{"formula": "CoPtSi4", "sg": "P4/mmm", "xc": "r2SCAN meta-GGA", "number of electrons in occupied 3d states per Co atom": 8.1, "occupied Co 3d band center relative to the Fermi level [eV]": -2.71, "number of electrons in occupied 5d states per Pt atom": 8.9, "occupied Pt 5d band center relative to the Fermi level [eV]": -5.37, "number of electrons in occupied 3p states per Si atom": 2.7, "occupied Si 3p band center relative to the Fermi level [eV]": -5.02}
{"formula": "Pt2SbSe3", "sg": "P-3m1", "xc": "r2SCAN meta-GGA", "number of electrons in occupied 5d states per Pt atom": 8.7, "occupied Pt 5d band center relative to the Fermi level [eV]": -4.04, "number of electrons in occupied 5s states per Sb atom": 1.8, "occupied Sb 5s band center relative to the Fermi level [eV]": -9.17, "number of electrons in occupied 5p states per Sb atom": 3.1, "occupied Sb 5p band center relative to the Fermi level [eV]": -3.18}
{"formula": "La2Cu4ZnGa3", "sg": "P-4m2, no. 115", "xc": "r2SCAN meta-GGA", "number of electrons in occupied 5d states per La atom": 2.3, "occupied La 5d band center relative to the Fermi level [eV]": -2.28, "number of electrons in occupied 4f states per La atom": 0.2, "occupied La 4f band center relative to the Fermi level [eV]": -1.72, "number of electrons in occupied 3d states per Cu atom": 9.7, "occupied Cu 3d band center relative to the Fermi level [eV]": -3.19}
{"formula": "Y2Rh3PdIn2", "sg": "P3m1, no. 156", "xc": "r2SCAN meta-GGA", "number of electrons in occupied 4d states per Y atom": 1.9, "occupied Y 4d band center relative to the Fermi level [eV]": -2.38, "number of electrons in occupied 4d states per Rh atom": 8.5, "occupied Rh 4d band center relative to the Fermi level [eV]": -2.00, "number of electrons in occupied 4d states per Pd atom": 9.3, "occupied Pd 4d band center relative to the Fermi level [eV]": -3.12}
{"formula": "BaFe2(P2O7)F2", "sg": "Pmmn, no. 59", "xc": "r²SCAN+U", "number of electrons in occupied 2p states per O atom": 5.1, "mean energy of the filled oxygen 2p states measured from the valence band edge [eV]": -4.82, "number of electrons in occupied 2p states per F atom": 5.8, "mean energy of the filled fluorine 2p states measured from the valence band edge [eV]": -4.12}
{"formula": "PuO(CO3)", "sg": "P6_3/mmc, no. 194", "xc": "r²SCAN+U", "number of electrons in occupied 2p states per O atom": 4.6, "mean energy of the filled oxygen 2p states measured from the valence band edge [eV]": -3.72}
{"formula": "CoMnSeO6", "sg": "C2/c, no. 15", "xc": "r²SCAN+U", "number of electrons in occupied 3d states per Co atom": 7.1, "mean energy of the filled cobalt 3d states measured from the valence band edge [eV]": -2.51, "number of electrons in occupied 3d states per Mn atom": 4.9, "mean energy of the filled manganese 3d states measured from the valence band edge [eV]": -3.87, "number of electrons in occupied 4p states per Se atom": 1.4, "mean energy of the filled selenium 4p states measured from the valence band edge [eV]": -7.28}
{"formula": "Ba8RhPd2Pt", "sg": "Cmmm", "xc": "r2SCAN meta-GGA", "number of electrons in occupied 5p states per Ba atom": 6.0, "occupied Ba 5p band center relative to the Fermi level [eV]": -13.97, "number of electrons in occupied 4d states per Rh atom": 9.1, "occupied Rh 4d band center relative to the Fermi level [eV]": -1.52, "number of electrons in occupied 4d states per Pd atom": 9.7, "occupied Pd 4d band center relative to the Fermi level [eV]": -2.65}
{"formula": "Rb2AgVS4", "sg": "Fddd, no. 70", "xc": "r²SCAN+rVV10", "number of electrons in occupied 3p states per S atom": 4.8, "mean energy of the filled sulfur 3p states measured from the valence band edge [eV]": -2.20}
{"formula": "TiPdAu4", "sg": "P2_1/m, no. 11", "xc": "r2SCAN meta-GGA", "number of electrons in occupied 3d states per Ti atom": 2.8, "occupied Ti 3d band center relative to the Fermi level [eV]": -2.30, "number of electrons in occupied 4d states per Pd atom": 9.4, "occupied Pd 4d band center relative to the Fermi level [eV]": -2.85, "number of electrons in occupied 5d states per Au atom": 9.7, "occupied Au 5d band center relative to the Fermi level [eV]": -4.86}
{"formula": "Zr4Zn3In", "sg": "P4/mmm, no. 123", "xc": "r2SCAN meta-GGA", "number of electrons in occupied 5p states per In atom": 2.3, "occupied In 5p band center relative to the Fermi level [eV]": -2.89}
{"formula": "Ac5U2S12", "sg": "C2/m, no. 12", "xc": "r²SCAN+rVV10", "number of electrons in occupied 6d states per Ac atom": 1.7, "number of electrons in occupied 5f states per Ac atom": 0.4, "occupied Ac 5f band center relative to the Fermi level [eV]": -2.80, "number of electrons in occupied 6d states per U atom": 2.5, "number of electrons in occupied 5f states per U atom": 2.8, "occupied U 5f band center relative to the Fermi level [eV]": -1.32}
{"formula": "LiCm(CO3)2", "sg": "C2/c", "xc": "r2SCAN meta-GGA", "number of electrons in occupied 2p states per O atom": 4.7, "mean energy of the filled oxygen 2p states measured from the valence band edge [eV]": -3.64}
{"formula": "C18H8N5S2", "sg": "P21/m", "xc": "r²SCAN+rVV10", "number of electrons in occupied 3p states per S atom": 3.2, "occupied S 3p band center relative to the Fermi level [eV]": -5.60}
{"formula": "VCrFeAl", "sg": "F-43m, no. 216", "xc": "r2SCAN meta-GGA", "number of electrons in occupied 3d states per V atom": 3.9, "occupied V 3d band center relative to the Fermi level [eV]": -2.35, "number of electrons in occupied 3d states per Cr atom": 5.2, "occupied Cr 3d band center relative to the Fermi level [eV]": -2.32, "number of electrons in occupied 3d states per Fe atom": 6.9, "occupied Fe 3d band center relative to the Fermi level [eV]": -2.38}
{"formula": "RbTbO2", "sg": "R-3m", "xc": "r2SCAN meta-GGA", "number of electrons in occupied 4p states per Rb atom": 5.9, "mean energy of the filled rubidium 4p states measured from the valence band edge [eV]": -9.97, "number of electrons in occupied 5d states per Tb atom": 1.3, "mean energy of the filled terbium 5d states measured from the valence band edge [eV]": -1.57, "number of electrons in occupied 2p states per O atom": 5.1, "mean energy of the filled oxygen 2p states measured from the valence band edge [eV]": -1.02}
{"formula": "RbLaMnWO6", "sg": "P2_1, no. 4", "xc": "r²SCAN+U", "number of electrons in occupied 3d states per Mn atom": 5.2, "mean energy of the filled manganese 3d states measured from the valence band edge [eV]": -2.22, "number of electrons in occupied 5d states per W atom": 3.0, "mean energy of the filled tungsten 5d states measured from the valence band edge [eV]": -5.20, "number of electrons in occupied 2p states per O atom": 5.0, "mean energy of the filled oxygen 2p states measured from the valence band edge [eV]": -3.28}
{"formula": "La5AuS4", "sg": "C2/m, no. 12", "xc": "r²SCAN+rVV10", "number of electrons in occupied 3p states per S atom": 4.5, "occupied S 3p band center relative to the Fermi level [eV]": -4.48}
{"formula": "C18H17BrN2O2", "sg": "P2_1, no. 4", "xc": "r²SCAN+rVV10", "number of electrons in occupied 2p states per N atom": 3.3, "mean energy of the filled nitrogen 2p states measured from the valence band edge [eV]": -5.75, "number of electrons in occupied 4p states per Br atom": 5.0, "mean energy of the filled bromine 4p states measured from the valence band edge [eV]": -2.87}
{"formula": "Y2Pt2Ag", "sg": "P4/mbm, no. 127", "xc": "r2SCAN meta-GGA", "number of electrons in occupied 4d states per Y atom": 2.0, "occupied Y 4d band center relative to the Fermi level [eV]": -3.03, "number of electrons in occupied 5d states per Pt atom": 9.1, "occupied Pt 5d band center relative to the Fermi level [eV]": -3.44, "number of electrons in occupied 4d states per Ag atom": 9.8, "occupied Ag 4d band center relative to the Fermi level [eV]": -4.80}
{"formula": "C12H28N6NiS2", "sg": "P-1, no. 2", "xc": "r²SCAN+rVV10", "number of electrons in occupied 2p states per N atom": 3.7, "mean energy of the filled nitrogen 2p states measured from the valence band edge [eV]": -5.01, "number of electrons in occupied 1s states per H atom": 0.7, "mean energy of the filled hydrogen 1s states measured from the valence band edge [eV]": -5.94, "number of electrons in occupied 3d states per Ni atom": 8.3, "mean energy of the filled nickel 3d states measured from the valence band edge [eV]": -1.79}
{"formula": "Mg7Pd2In2", "sg": "Immm", "xc": "r2SCAN meta-GGA", "number of electrons in occupied 4d states per Pd atom": 9.6, "occupied Pd 4d band center relative to the Fermi level [eV]": -3.40, "number of electrons in occupied 5s states per In atom": 1.5, "occupied In 5s band center relative to the Fermi level [eV]": -5.67, "number of electrons in occupied 5p states per In atom": 3.2, "occupied In 5p band center relative to the Fermi level [eV]": -2.52}
{"formula": "C14H12BrNO2", "sg": "Pc, no. 7", "xc": "r²SCAN+rVV10", "number of electrons in occupied 2p states per N atom": 3.4, "mean energy of the filled nitrogen 2p states measured from the valence band edge [eV]": -4.34, "number of electrons in occupied 4p states per Br atom": 5.0, "mean energy of the filled bromine 4p states measured from the valence band edge [eV]": -3.21}
{"formula": "Sr6Pt(CN2)2N3", "sg": "P2_12_12, no. 18", "xc": "r2SCAN meta-GGA", "number of electrons in occupied 5d states per Pt atom": 8.7, "mean energy of the filled platinum 5d states measured from the valence band edge [eV]": -3.23, "number of electrons in occupied 2p states per C atom": 2.0, "mean energy of the filled carbon 2p states measured from the valence band edge [eV]": -7.30, "number of electrons in occupied 2p states per N atom": 4.3, "mean energy of the filled nitrogen 2p states measured from the valence band edge [eV]": -3.76}
{"formula": "Ni6Rh5Pt", "sg": "Immm, no. 71", "xc": "r2SCAN meta-GGA", "number of electrons in occupied 3d states per Ni atom": 8.7, "occupied Ni 3d band center relative to the Fermi level [eV]": -2.29, "number of electrons in occupied 4d states per Rh atom": 8.3, "occupied Rh 4d band center relative to the Fermi level [eV]": -2.95, "number of electrons in occupied 5d states per Pt atom": 9.0, "occupied Pt 5d band center relative to the Fermi level [eV]": -3.82}
{"formula": "Sr2Au7Ga", "sg": "P-4m2, no. 115", "xc": "r2SCAN meta-GGA", "number of electrons in occupied 5d states per Au atom": 9.8, "occupied Au 5d band center relative to the Fermi level [eV]": -4.42, "number of electrons in occupied 4s states per Ga atom": 1.6, "occupied Ga 4s band center relative to the Fermi level [eV]": -5.87, "number of electrons in occupied 4p states per Ga atom": 2.4, "occupied Ga 4p band center relative to the Fermi level [eV]": -3.29}
{"formula": "Sc4Ir2Cu", "sg": "R-3m, no. 166", "xc": "r2SCAN meta-GGA", "number of electrons in occupied 3d states per Sc atom": 1.8, "occupied Sc 3d band center relative to the Fermi level [eV]": -2.28, "number of electrons in occupied 5d states per Ir atom": 8.2, "occupied Ir 5d band center relative to the Fermi level [eV]": -2.95, "number of electrons in occupied 3d states per Cu atom": 9.7, "occupied Cu 3d band center relative to the Fermi level [eV]": -3.41}
{"formula": "TlCdTeCl", "sg": "P3m1, no. 156", "xc": "r²SCAN+rVV10", "number of electrons in occupied 6s states per Tl atom": 2.0, "mean energy of the filled thallium 6s states measured from the valence band edge [eV]": -4.13, "number of electrons in occupied 6p states per Tl atom": 0.9, "number of electrons in occupied 4d states per Cd atom": 10, "mean energy of the filled cadmium 4d states measured from the valence band edge [eV]": -8.02, "number of electrons in occupied 5s states per Te atom": 1.8}
{"formula": "Sn3As2Te6", "sg": "P-3, no. 147", "xc": "r²SCAN+rVV10", "number of electrons in occupied 4p states per As atom": 3.1, "occupied As 4p band center relative to the Fermi level [eV]": -4.68, "number of electrons in occupied 5s states per Te atom": 1.8, "occupied Te 5s band center relative to the Fermi level [eV]": -11.79, "number of electrons in occupied 5p states per Te atom": 4.2, "occupied Te 5p band center relative to the Fermi level [eV]": -3.30}
{"formula": "Ca4Pu3ZrN8", "sg": "R-3m, no. 166", "xc": "r2SCAN meta-GGA", "number of electrons in occupied 2p states per N atom": 4.2}
{"formula": "ScZr4Zn5", "sg": "P4/mmm, no. 123", "xc": "r2SCAN meta-GGA", "number of electrons in occupied 3d states per Sc atom": 2.2, "occupied Sc 3d band center relative to the Fermi level [eV]": -1.45, "number of electrons in occupied 4d states per Zr atom": 3.5, "occupied Zr 4d band center relative to the Fermi level [eV]": -1.64, "number of electrons in occupied 3d states per Zn atom": 9.9, "occupied Zn 3d band center relative to the Fermi level [eV]": -7.20}
{"formula": "Al2Se3", "sg": "Cc", "xc": "r²SCAN+rVV10", "number of electrons in occupied 3p states per Al atom": 1.6, "number of electrons in occupied 4p states per Se atom": 4.6, "mean energy of the filled selenium 4p states measured from the valence band edge [eV]": -2.55}